Calculated properties

* tetragonal O4 Pb2 Ti1 (I4/mmm, tetragonal), at 12 gigapascals: LDA volume per atom 12.7 Å³/atom
* triclinic C11H15BO3 (P-1, triclinic): HSE06 theoretical band gap 4.41 eV
* Sr5PtIn2 (Pbam): r2SCAN volume per atom 37.7 Å³/atom
* HfRuSb (F-43m), (110) surface, ending in HfRuSb over HfRuSb: r2SCAN change in distance of the outermost Hf atoms from the slab midplane on relaxation -0.17 Å, change in distance of the outermost Ru atoms from the slab midplane on relaxation -0.08 Å, change in distance of the outermost Sb atoms from the slab midplane on relaxation 0.04 Å
* orthorhombic Ba1 Mg1 Sn1 (Pnma, orthorhombic), calculated at 300 K: r2SCAN frequency below which phonons contribute 50% of κL in 100 nm grains 50 cm-1, frequency below which phonons contribute 90% of κL in 100 nm grains 82 cm-1
* orthorhombic Fe1 Ir2 Rh1 (Pmm2, orthorhombic): r2SCAN avg. Bader vol. (Fe) 9.8 Å³, avg. Bader vol. (Rh) 14.1 Å³, avg. Bader vol. (Ir) 15.4 Å³
* cubic In2 O4 Sr1 (Fd-3m, cubic): HSE06 E_form -1.98 eV per atom
* rhombohedral B2 Ca1 O6 Sn1 (R-3, rhombohedral), v_{O}: r2SCAN with HSE06 band edges (remark: further charges may be stable) ε(2+/0) − Ev 3.10 eV, Ec − ε(2+/0) 2.78 eV